First-principles data

DFT (r2SCAN) predicts that GaCuTeSe (Cc) has a constant-volume temperature coefficient of the bandgap at 300 K of -0.12 meV/K, a constant-volume zero-point band-gap renormalisation of -20 meV and a phonon-induced band gap shift at 300 K (fixed lattice, including zero-point motion) of -46 meV. DFT (r2SCAN) predicts that AlZnPS (R3m) has a slope of E$_g$(T) at 300 K from lattice expansion alone of 0.03 meV/K, a ΔE$_g$ from zero-point lattice expansion of 11 meV and a thermal expansion contribution to the band gap renormalization at 300 K (including zero-point expansion) of 16 meV. DFT (r2SCAN) predicts that rock salt MgO has a slope of E$_g$(T) at 300 K from lattice expansion alone of -0.34 meV/K, a ΔE$_g$ from zero-point lattice expansion of -120 meV and a thermal expansion contribution to the band gap renormalization at 300 K (including zero-point expansion) of -171 meV. DFT (r2SCAN) gives Ti3O3N2 (Cmcm) a constant-volume temperature coefficient of the bandgap at 300 K of -0.01 meV/K, a constant-volume zero-point band-gap renormalisation of -247 meV and a phonon-induced band gap shift at 300 K (fixed lattice, including zero-point motion) of -236 meV.